Calculations on Al$_{0.49}$La$_{0.34}$Ba$_{0.17}$O$_{1.42}$ glass with r²SCAN+rVV10 (remark: a learned potential made the glass; this method failed its lab check; its conductivities tend to be low) yield an Allen-Feldman thermal conductivity at 100 K of 0.361 W/mK, an Allen-Feldman thermal conductivity at 150 K of 0.491 W/mK, an Allen-Feldman thermal conductivity at 200 K of 0.582 W/mK, an Allen-Feldman thermal conductivity at 250 K of 0.644 W/mK, an Allen-Feldman thermal conductivity at 400 K of 0.743 W/mK and an Allen-Feldman thermal conductivity at 500 K of 0.774 W/mK.
Calculations on amorphous B51Ti25Al24 oxide with r²SCAN+rVV10 (remark: a learned potential made the glass; this method failed its lab check; its conductivities tend to be low) yield an Allen-Feldman thermal conductivity at 600 K of 1.04 W/mK.
With r²SCAN+rVV10, we obtain for Zr$_{0.5}$Hf$_{0.25}$Y$_{0.25}$O$_{1.88}$ glass (remark: a learned potential made the glass; this method failed its lab check; its conductivities tend to be low) an Allen-Feldman thermal conductivity at 100 K of 0.451 W/mK, an Allen-Feldman thermal conductivity at 150 K of 0.639 W/mK, an Allen-Feldman thermal conductivity at 200 K of 0.773 W/mK, an Allen-Feldman thermal conductivity at 250 K of 0.866 W/mK, an Allen-Feldman thermal conductivity at 400 K of 1.01 W/mK and an Allen-Feldman thermal conductivity at 500 K of 1.05 W/mK.
Calculations on hafnium aluminum zirconium oxynitride glass (Al/(Hf+Al+Zr) = 0.19, Zr/(Hf+Al+Zr) = 0.1, N/(N+O) = 0.26) with r²SCAN+rVV10 (remark: a learned potential made the glass; this method failed its lab check; its conductivities tend to be low) yield an Allen-Feldman thermal conductivity at 100 K of 0.397 W/mK, an Allen-Feldman thermal conductivity at 150 K of 0.549 W/mK, an Allen-Feldman thermal conductivity at 200 K of 0.669 W/mK, an Allen-Feldman thermal conductivity at 250 K of 0.759 W/mK, an Allen-Feldman thermal conductivity at 400 K of 0.911 W/mK and an Allen-Feldman thermal conductivity at 500 K of 0.959 W/mK.
Calculations on silicon zirconium oxynitride glass (Zr/(Si+Zr) = 0.16, N/(N+O) = 0.57) with r²SCAN+rVV10 (remark: a learned potential made the glass; this method failed its lab check; its conductivities tend to be low) yield an Allen-Feldman thermal conductivity at 600 K of 1.25 W/mK.
With r²SCAN+rVV10, we obtain for Sn$_{0.29}$Zn$_{0.29}$In$_{0.28}$Ge$_{0.14}$O$_{1.57}$ glass (remark: a learned potential made the glass; this method failed its lab check; its conductivities tend to be low) an Allen-Feldman thermal conductivity at 600 K of 0.834 W/mK.
With r²SCAN+rVV10, we obtain for In$_{0.43}$Zn$_{0.39}$Sn$_{0.18}$O$_x$ glass (remark: a learned potential made the glass; this method failed its lab check; its conductivities tend to be low) an Allen-Feldman thermal conductivity at 600 K of 0.871 W/mK.
With r²SCAN+rVV10, we obtain for silicon-carbon-nitrogen-hydrogen glass (47 at.% Si, 9 at.% C, 25 at.% N and 19 at.% H, mass density 2.020 g cm⁻³) (remark: a learned potential made the glass; this method failed its lab check; its conductivities tend to be low) an Allen-Feldman thermal conductivity at 600 K of 0.761 W/mK.
With r²SCAN+rVV10, we obtain for Si-N glass (14 at.% N, balance Si, mass density 2.344 g cm⁻³) (remark: a learned potential made the glass; this method failed its lab check; its conductivities tend to be low) an Allen-Feldman thermal conductivity at 100 K of 0.440 W/mK, an Allen-Feldman thermal conductivity at 150 K of 0.591 W/mK, an Allen-Feldman thermal conductivity at 200 K of 0.679 W/mK, an Allen-Feldman thermal conductivity at 250 K of 0.732 W/mK, an Allen-Feldman thermal conductivity at 400 K of 0.801 W/mK and an Allen-Feldman thermal conductivity at 500 K of 0.820 W/mK.
With r²SCAN+rVV10, we obtain for Sn$_{0.73}$Ga$_{0.21}$Zr$_{0.06}$O$_{1.9}$ glass (remark: a learned potential made the glass; this method failed its lab check; its conductivities tend to be low) an Allen-Feldman thermal conductivity at 600 K of 1.01 W/mK.